Calculated properties

CaMg4V3O12 (Cc) by r2SCAN+U → effective density of states for holes at T = 300 K 1.1e+21 cm⁻³, valence-band separation Ev1 − Ev2 within the VBM spin channel 0.00 eV, magnitude of the VBM offset between spin channels 2.21 eV
rhombohedral Y₃Mg₂TiS₈ (R3̄m) by r2SCAN → effective density of states for holes at T = 300 K 5e+20 cm⁻³, valence-band separation Ev1 − Ev2 within the VBM spin channel 1.42 eV, magnitude of the VBM offset between spin channels 1.31 eV
monoclinic Ba₂PuO₂(PO₄)₂ (C2/m) by r2SCAN → effective density of states for holes at T = 300 K 4e+20 cm⁻³, valence-band separation Ev1 − Ev2 within the VBM spin channel 0.12 eV, magnitude of the VBM offset between spin channels 0.18 eV
orthorhombic Am₂(CO₃)₂(C₂O₄)·2H₂O (Amm2) by r2SCAN → effective density of states for holes at T = 300 K 3.9e+20 cm⁻³, valence-band separation Ev1 − Ev2 within the VBM spin channel 0.00 eV, magnitude of the VBM offset between spin channels 2.23 eV
triclinic TlMoH₂Cl₈ (P1̄) by r2SCAN+U+rVV10 → effective density of states for holes at T = 300 K 8.7e+19 cm⁻³, valence-band separation Ev1 − Ev2 within the VBM spin channel 0.50 eV, magnitude of the VBM offset between spin channels 0.60 eV
monoclinic FrTiTe₂ (C2/c) by r2SCAN+rVV10 → effective density of states for holes at T = 300 K 4.9e+20 cm⁻³, valence-band separation Ev1 − Ev2 within the VBM spin channel 0.00 eV, magnitude of the VBM offset between spin channels 0.64 eV
monoclinic Rb₂UBr₅F (Cm) by r2SCAN+U → effective density of states for holes at T = 300 K 2.5e+20 cm⁻³, valence-band separation Ev1 − Ev2 within the VBM spin channel 0.05 eV, magnitude of the VBM offset between spin channels 1.06 eV
rhombohedral La₂NiRuO₆ (R3̄) by r2SCAN+U → effective density of states for holes at T = 300 K 7.6e+20 cm⁻³, valence-band separation Ev1 − Ev2 within the VBM spin channel 1.42 eV, magnitude of the VBM offset between spin channels 0.42 eV